{"compound": "Ca1 In6 La1", "space_group": "P4/mmm", "method": "r2SCAN", "remark": "metallic, and in good metals electrons carry most of the heat", "K/μ": 1.82, "longitudinal acoustic velocity [km/s]": 3.50, "transverse wave speed cT [km/s]": 1.97, "average sound velocity [km/s]": 2.19, "Debye temperature [K]": 219, "lower limit of lattice thermal conductivity [W m-1 K-1]": 0.47}
{"compound": "CuSO4·3H2O", "space_group": "Cc", "method": "r2SCAN+U", "2p-projected electron count per O site in the occupied bands": 5.0, "normalized first moment of the occupied O 2p projected density of states about the VBM [eV]": -3.56}
{"compound": "Zr2BiSb2", "space_group": "P4/mbm", "method": "r2SCAN", "L* value": 76, "colour parameter a*": -1, "CIELAB b*": 1, "CIELAB chroma": 1}
{"compound": "hexagonal PdTe(10-11) deposited on β-TeO3(12-32)", "method": "r2SCAN+rVV10 with HSE06 band edges", "remark": "this method failed a lab check: a barrier's change between two metals on one substrate", "Schottky barrier Φn [eV]": -0.04, "Schottky barrier Φp [eV]": 3.19}
{"compound": "Br4 Fe1 Mn1", "space_group": "C2/m", "method": "r2SCAN+U+rVV10", "magnetic moment per atom [μB/atom]": 0.17}
{"compound": "Cd1 Cu2 Ge1 S2 Se2", "space_group": "Fmm2", "system": "sulfur-on-selenium antisite, in the growth environment that most promotes this defect", "method": "r2SCAN with HSE06 band edges", "defect formation energy at mid-gap [eV]": 0.01}
{"compound": "F6 Sr1 W1", "space_group": "R-3m", "method": "LDA", "remark": "doubtful: the cell is unstable against strain in DFT", "polycrystalline shear modulus in the Voigt-Reuss-Hill approximation [GPa]": 22.33, "E_Hill [GPa]": 62.32, "C11 [GPa]": 140.7, "C12 [GPa]": 77.10, "C13 [GPa]": 67.94, "C33 [GPa]": 191.8}
{"compound": "ordered AgIn0.5Ga0.5O2", "space_group": "Pmma", "method": "r2SCAN", "lowest zone-center optical phonon frequency (negative if imaginary) [1/cm]": 28.02}
{"compound": "Co3 Mn1 S4", "space_group": "P-43m", "method": "r2SCAN shifted to the HSE06 gap", "long-wavelength index of refraction": 2.75, "high-frequency dielectric constant": 7.58, "real refractive index (589 nm)": 3.35, "direct optical absorption onset E_onset at 1 μm⁻¹ [eV]": 2.36, "calculated E_onset − Eg [eV]": 0.63, "direct optical absorption onset E_onset at 10 μm⁻¹ [eV]": 2.39}
{"compound": "MgCu3", "space_group": "P63/mmc", "method": "r2SCAN", "distance between nearest copper atoms [angstrom]": 2.54, "nearest-neighbour Mg–Cu distance [angstrom]": 2.65}
{"compound": "FeAl (iron monoaluminide)", "space_group": "P4/mmm", "system": "dilute solid solution of copper", "method": "r2SCAN", "remark": "it replaces Fe", "enthalpy of dissolution per solute atom at saturation [eV]": -0.07, "volume change of the host lattice [Å³ per solute atom]": 0.1}
{"compound": "ordered Mg0.4Hg0.2Zn0.4Se(101) slab", "space_group": "C2", "method": "r2SCAN", "surface energy σ [J/m²]": 0.42}
{"compound": "Ca1 O6 Te1 Zr1", "space_group": "P-31c", "method": "r2SCAN", "electron DOS mass mde [m0]": 1.3, "CB effective density of states at 300 K [cm^-3]": 3.9e+19, "ΔE to next CB [eV]": 0.00, "hole effective mass [m0]": 6.6, "m*_DOS,h [m0]": 16, "hole effective density of states (Nv) at 300 K [cm^-3]": 1.6e+21}
{"compound": "Au1 Ba1 Mg2 Pt1", "space_group": "I4mm", "system": "neutral carbon interstitial defect, 25-atom supercell", "method": "HSE06", "average DOS within approximately ±0.4 eV of the Fermi level [states/eV per atom]": 0.336}
{"compound": "amorphous Sb21S79 (at.%)", "method": "r2SCAN+rVV10", "remark": "a learned potential made the glass", "harmonic specific heat at 500 K [kJ/(kg K)]": 0.471, "harmonic specific heat at 600 K [kJ/(kg K)]": 0.476}
{"compound": "AuRhSe2", "space_group": "R-3m", "method": "r2SCAN", "calculated band gap Eg [eV]": 0.35}